Computed values

Compound	Space group	Functional	Remark	Result
fluorite O₂Ti	-	hybrid DFT (HSE06)	-	volume of the unit cell (12 atoms) 108.9 Å³; volume per atom 9.073 Å³
BiCa₂O₆Sc	R3, rhombohedral	DFT (LDA)	-	unit cell volume (hexagonal axes) 386.7 Å³; number of atoms in the cell 30
BaFO₂Sc	P4/mmm, tetragonal	DFT (r2SCAN)	-	volume of the unit cell (5 atoms) 72.15 Å³; volume per atom 14.43 Å³
MnCo2Al	Fm-3m	DFT (PBEsol)	-	conventional cell volume (Z = 4) 178.0 Å³
CdClHgSb	P3m1, trigonal	AM05	-	conventional cell volume (4 atoms) 136.6 Å³
Ge₂O₆Zr	P3̄1m, trigonal	DFT (PBEsol)	-	volume of the unit cell 94.24 Å³; number of atoms in the cell 9
6H-CSi	P6₃mc, hexagonal	PW91	-	unit cell volume (Z = 6) 127.7 Å³
CaMgO₈Y₄	Amm2, orthorhombic	MACE-MPA-0+D3(BJ) (machine-learned potential)	-	cell volume (28 atoms) 382.7 Å³
ordered PtSi₀.₂₅Ge₀.₇₅	Pm, monoclinic	PET-OMat-S (machine-learned potential)	-	unit cell volume (8 atoms) 131.6 Å³
Ba₂O₆RuTi	Fm3̄m, cubic	SevenNet-0 (machine-learned potential)	-	unit-cell volume 529.6 Å³; number of formula units Z 4
Al₈CaEu	Cmmm, orthorhombic	PET-OMat-S (machine-learned potential)	-	volume of the conventional unit cell 425.0 Å³; number of atoms in the cell 20
CoAu4Ni2Cu	P4mm	hybrid DFT (HSE06)	doubtful: the cell isn't fully relaxed	volume of the unit cell (Z = 1) 120.8 Å³
bismuthinite (Bi₂S₃)	Pnma, orthorhombic	r²SCAN+D3(BJ)	-	cell volume V 500.5 Å³; number of atoms in the cell 20
InGaPSb	Pmm2	DFT (PBEsol)	-	unit cell volume 107.4 Å³; number of atoms in the cell 4; volume per atom 26.84 Å³
B2 PtTi	Pm3̄m, cubic	PET-OMat-S (machine-learned potential)	-	volume of the unit cell 32.05 Å³; number of atoms in the cell 2
Rb2PbGeBr6	P21	DFT (r2SCAN)	-	unit-cell volume 703.6 Å³; number of formula units Z 2
InO₇ScSi₂	C2/m, monoclinic	DFT (PBEsol)	-	cell volume 519.9 Å³; number of formula units Z 4
CuNi₂Ru₃	P3m1, trigonal	DFT (r2SCAN)	-	conventional cell volume (6 atoms) 74.70 Å³
RuSeTe	Pbca, orthorhombic	DFT (r2SCAN)	-	volume of the unit cell 488.9 Å³; number of formula units Z 8
F₃N₃Ni₂Ti₂	R3, rhombohedral	DFT (PBE)	-	unit cell volume (hexagonal axes) 344.5 Å³; number of atoms in the cell 30
Co₆Fe₂Pt	C2/m, monoclinic	DFT (PBEsol)	-	cell volume V 201.2 Å³; number of formula units Z 2
IrSbSr	I4₁md, tetragonal	DFT (r2SCAN)	-	unit cell volume 317.6 Å³; number of formula units Z 4
high-temperature tetragonal NbO₅P	-	DFT (PBEsol)	-	conventional cell volume (Z = 2) 168.6 Å³
2H-SSeW	P6₃mc, hexagonal	DFT (LDA)	-	unit cell volume 109.1 Å³; number of atoms in the cell 6; volume per atom 18.18 Å³
Co₃Ir₃MoTa	Pm, monoclinic	DFT (PBE)	-	unit cell volume (Z = 1) 107.8 Å³
cubic perovskite CsF₃Mg	-	PBEsol+U	-	unit cell volume (Z = 1) 72.71 Å³
Ba₂CuO₇Si₂	P4̄2₁m, tetragonal	r²SCAN+U	-	unit cell volume 366.5 Å³; number of formula units Z 2
As₄CoFe	P2/m, monoclinic	DFT (r2SCAN)	-	conventional cell volume 91.86 Å³; number of formula units Z 1
K2PbNiO4	C2	r²SCAN+U	-	unit cell volume (16 atoms) 262.1 Å³
GaMg₁₄W	Amm2, orthorhombic	DFT (PBEsol)	-	unit cell volume 659.1 Å³; number of formula units Z 2
SrMg2SbBi	P3m1	DFT (PBEsol)	-	volume of the conventional unit cell (5 atoms) 152.5 Å³
Al₃La₂Ru	R3̄m, rhombohedral	DFT (PBE)	-	unit cell volume (hexagonal axes, 18 atoms) 378.0 Å³